First-principles data

DFT-HSE06 run on VEuSrO2Br2 [I4mm] finished: calculated Eg^dir = 2.39 eV
r2SCAN+rVV10 shifted to the HSE06 gap run on BiEu4I5 [C2/m] finished: refractive index n for 589 nm light polarised normal to (001) = 2.30, b-axis refractive index at 589 nm = 2.36, na(589 nm) = 2.55
r2SCAN+rVV10 run on N4H16HgBr6 [P4/mnc] finished: hole effective mass in the ab plane = 6.9 m_0, c-axis hole effective mass = 1.5 m_0
r2SCAN+rVV10 run on tetragonal magnesium fluoride (100) with a trigonal beryllium fluoride (10-10) overlayer finished: d_min (film–substrate) = 1.59 Å
DFT-PBEsol run on MoV6 [R-3], +3% biaxial strain in the (0001) plane (remark: without LO-TO splitting) finished: highest phonon wavenumber at q = 0 (without LO–TO splitting) = 249 cm-1
r2SCAN with HSE06 band edges run on parawollastonite (CaSiO3), phosphorus dopant on a silicon site, site 4e at 0.23 0.16 0.91, in the growth that favours it most finished: defect formation energy E^f for a mid-gap Fermi level = 0.16 eV
SevenNet-0 (machine-learned potential) run on PbFI, two-dimensional structure, +1% uniaxial strain in its plane, at right angles to a shortest lattice vector finished: lowest zone-centre optic mode frequency (negative when imaginary) = 31.72 cm-1
HSE06 + SOC run on Sr2GeO4 [P21/c], p-type carriers (remark: The holes are so heavy that they may hop rather than move in bands, which the calculation assumes) finished: peak thermoelectric power factor per relaxation time at room temperature = 7.4 ×10¹⁰ W/(m K² s), peak thermoelectric power factor per relaxation time at 600 K = 6.7 ×10¹⁰ W/(m K² s), peak thermoelectric power factor per relaxation time at 900 K = 7.6 ×10¹⁰ W/(m K² s)
r2SCAN+rVV10 with HSE06 band edges run on V(110) on HfO2(111) (baddeleyite structure) finished: electron barrier height = 1.33 eV
DFT-HSE06 run on Ba5Sn6O15 [P-3m1] finished: calculated band gap = 2.59 eV
DFT-r2SCAN run on Mg3Au3Ga2 [C2/m] finished: Fermi-level density of states = 0.32 per eV per atom
DFT-r2SCAN run on CaGeTe2 [P4/mmm] finished: enthalpy of formation = -0.90 eV atom⁻¹
r2SCAN with the gap of HSE06, with independent particles run on AgInGeSe4 [I-4] finished: highest principal refractive index n_max (1310 nm) = 2.83
r2SCAN+U run on CrGdO3 [Pnma] finished: rms vibrational amplitude of gadolinium along a single axis at T = 0 K = 0.031 Å, rms vibrational amplitude of chromium along a single axis at T = 0 K = 0.034 Å, rms vibrational amplitude of oxygen along a single axis at T = 0 K = 0.053 Å
r2SCAN + SOC run on Ag2HgSnSe2S2 [C2] (remark: The undoped crystal's own electrons and holes change the coefficient by 10 μV/K or more up to 10¹⁸ per cm³ at 300 K, up to 10¹⁹ at 600 K and up to 10²⁰ at 900 K, and the second set's often at heavier doping and lower temperature too. Those values, of which some even have their sign reversed, hang on the gap, and on giving electrons and holes the same relaxation time. r2SCAN usually makes a gap too narrow. HSE06 gives these bands a gap of 0.74 eV) finished: undoped conductivity-to-relaxation-time ratio in the third most conductive principal direction at room temperature = 0.020 ×10¹⁸ per Ω m s, undoped conductivity-to-relaxation-time ratio in the third most conductive principal direction at 600 K = 0.42 ×10¹⁸ per Ω m s, undoped conductivity-to-relaxation-time ratio in the third most conductive principal direction at 900 K = 1.4 ×10¹⁸ per Ω m s
fully quasi-harmonic phonons in HSE06 (with r2SCAN's k-mesh correction) run on CdY2N [Cmcm] finished: HSE06 fully quasi-harmonic mean linear CTE at room temperature = 11.8 10⁻⁶/K
DFT-HSE06 run on BiAg2Ni3 [P-6m2] finished: lowest zone-centre optic mode frequency (negative when imaginary) = 11.63 cm-1
WC run on SnCdBeSiP4 [I-4] (remark: doubtful: it includes the strain energy of another functional's geometry) finished: mixing energy relative to BeCdSn2P4 and BeCdSi2P4 in the I-4 structure = 29.02 meV per atom
DFT-r2SCAN run on Cu5Si2S7 [Cc] finished: interband contribution to ε2 at 3 eV = 2.5, interband contribution to ε2 at 5 eV = 7.7
r2SCAN with HSE06 band edges run on scheelite-type ZrSiO4, aluminum dopant on a silicon site finished: ZPL (e⁻ capture at q = 0) = 4.97 eV, mean phonon energy of the q → q − 1 electron-capture transition with q = 0 = 64 meV, S (Huang–Rhys, lower bound) for e⁻ capture at q = 0 = 16.7, classical electron capture barrier for charge state 0 = 3.55 eV, peak emission energy Eem for electron capture at charge 0 (if radiative) = 3.90 eV
r2SCAN+rVV10 run on ZnN2F2 [P-3m1] finished: distance between nearest nitrogen atoms = 1.09 Å, first-neighbor distance r(Zn–F) = 2.05 Å
r2SCAN+U run on VTiO4 [P1] finished: electron m* at 10° relative to [111] = 1.4 m_0, electron effective mass at 17° from the b axis = 3.3 m_0, electron m* at 18° relative to [10−1] = 30 m_0
DFT-r2SCAN run on ordered Mg0.25Cd0.75Te [I-42m] finished: ordinary refractive index = 2.584, n (E ∥ c) = 2.581
DFT-r2SCAN run on ZnH4C4O4 [C2/c] finished: vibrational Helmholtz free energy at 50 K = 179 meV per atom, vibrational Helmholtz free energy at 100 K = 177 meV per atom, vibrational Helmholtz free energy at 200 K = 170 meV per atom, vibrational Helmholtz free energy at 298 K = 158 meV per atom, vibrational Helmholtz free energy at 600 K = 101 meV per atom, vibrational Helmholtz free energy at 1000 K = -15 meV per atom
optB86b-vdW run on Ni2YB2C [I4/mmm] finished: volume = 10.8 Å³/atom
DFT-r2SCAN run on Ta6W5Ge [Immm] finished: unscreened Drude ħω_p = 4.05 eV, minimum principal-axis bare plasma energy ħω_p,min = 3.73 eV, lowest volume plasmon energy Ep = 23.13 eV, absorptance averaged over the solar spectrum in the opaque limit = 41 %, luminous transmittance of a 10 nm thick film = 17 %, width of the energy range where the principal components of Re ε differ in sign = 0.00 eV
DFT-r2SCAN run on Pt2Pd5Ni [I4/mmm] finished: local magnetic moment on Ni = 1.25 Bohr magnetons, local magnetic moment on Pt = 0.26 Bohr magnetons
DFT-r2SCAN run on Sc2MgMnC [P4/mmm] finished: shear modulus G = 75.4 GPa, Young modulus = 177 GPa, ν = 0.17, crystallographic density Dx = 3.54 g/cc, bulk modulus (K) = 90.5 GPa, universal anisotropy index (5G_V/GR + KV/KR − 6) = 0.17
HSE06 with spin-orbit coupling where it matters, at 300 K run on ordered CdTe0.5S0.5 [P-4m2], carriers: both finished: conduction-band DOS effective mass from HSE06 = 0.12 m_0, HSE06 hole DOS mass = 0.68 m_0
DFT-r2SCAN run on Zr4C2SbSe [P-6m2] finished: interband contribution to ε2 at 0.5 eV = 45, interband contribution to ε2 at 0.75 eV = 39, interband contribution to ε2 at 1 eV = 31, interband contribution to ε2 at 1.25 eV = 28, interband contribution to ε2 at 1.5 eV = 24, interband contribution to ε2 at 2 eV = 15
HSE03 run on ordered Mg0.75Zn0.25Se0.25Te0.75 [Pm] finished: calculated lowest direct band-gap energy E_dir = 2.180 eV, harmonic mean of the directional hole effective masses = 0.388 m_0
r2SCAN+rVV10 run on ruthenium aluminide (110)/tantalum(V) nitride (011) stack (remark: this method failed its lab check) finished: reversible work per unit area to separate the interface into two free surfaces = 1.99 J m-2, work of adhesion (capped at twice the metal surface energy) = 1.99 J m-2, θc = 105 degrees